[r2SCAN] rhombohedral Sc2RhO5 (space group R-3m, No. 166) (remark: the magnetic order is undecided): maximum local magnetic moment = 0.28 μ_B, J_s = 0.06 T, abs(P(E_F)) = 64 %, energy of the lowest non-ferromagnetic order relative to the ferromagnetic state = 0.0 meV per magnetic atom
[r²SCAN with spin–orbit coupling] monoclinic As2Te5 (space group C2/m, No. 12) (remark: The undoped crystal's own electrons and holes change the coefficient by 10 μV/K or more up to 10²⁰ per cm³ at 300 K, up to 10²⁰ at 600 K and up to 10²¹ at 900 K, and the second set's often at heavier doping and lower temperature too. Those values, of which some even have their sign reversed, hang on the overlap, and on giving electrons and holes the same relaxation time. r2SCAN can close a real gap. HSE06 gives these bands no gap): σ_3/τ (undoped, 300 K) = 2.8 ×10¹⁸ per Ω m s, σ_3/τ (undoped, 600 K) = 4.1 ×10¹⁸ per Ω m s, σ_3/τ (undoped, 900 K) = 5.7 ×10¹⁸ per Ω m s
[r2SCAN] Ag(O2)F (space group C2221): valence-band separation E_v1 − E_v2 within the VBM spin channel = 0.01 eV
[r2SCAN] orthorhombic Mg2RuH4 (space group Cmcm, No. 63): averaged Mg self-IFC = 97 N/m, averaged Ru self-IFC = 428 N/m, averaged H self-IFC = 85 N/m
[r²SCAN+rVV10] rhombohedral In6SnBr8 (space group R-3, No. 148): magnetization M = 0.00 Bohr magnetons per atom
[r²SCAN with HSE06 band edges] Sc2Se3 (space group C2/m), interstitial Li: (+/0) charge transition level above the VBM = 1.39 eV, (+/0) charge transition level below the CBM = 0.01 eV
[r²SCAN+rVV10] cubic lithium potassium sulphate (KLiSO4) (space group F-43m, No. 216): calculated electronic band gap = 5.32 eV
[HSE06] monoclinic FeNiP6 (space group C2/m, No. 12): calculated electronic band gap = 0.00 eV